DFT results

Formula	Method	Remark	Cahill-Pohl lower limit to the thermal conductivity at 300 K [W m⁻¹ K⁻¹]	High-temperature limit of the Cahill-Pohl minimum thermal conductivity [W m⁻¹ K⁻¹]	Longitudinal elastic wave speed [km s⁻¹]	Shear-wave velocity VS [km s⁻¹]
amorphous Ge0.24As0.41Te0.27Se0.08	r2SCAN+rVV10	a learned potential made the glass; its conductivities tend to be high	0.31	0.32	2.58	1.43
amorphous carbon-hydrogen (70 at.% C and 30 at.% H, mass density 2.146 g cm⁻³)	r2SCAN+rVV10	a learned potential made the glass	1.9	3.7	11.1	6.27
amorphous Zn0.58Sn0.31Mg0.11O1.31	r2SCAN+rVV10	a learned potential made the glass	0.98	1.1	5.36	2.64
amorphous Zn0.62In0.24Ga0.14O1.19	r2SCAN+rVV10	a learned potential made the glass	0.93	1.0	5.06	2.46
amorphous Ti0.74Nb0.2Ta0.06O2.13	r2SCAN+rVV10	a learned potential made the glass	1.1	1.3	5.95	3.21
amorphous Si–N (54 at.% Si and 46 at.% N, mass density 2.725 g cm⁻³)	r2SCAN+rVV10	a learned potential made the glass	1.4	2.0	9.18	5.39
amorphous Ge0.17Sb0.3Te0.34Se0.19	r2SCAN+rVV10	a learned potential made the glass; its conductivities tend to be high	0.26	0.27	2.33	1.26
amorphous 93SiO2-7TiO2 (mol%)	r2SCAN+rVV10	a learned potential made the glass; the cells have voids	1.0	1.2	5.77	3.51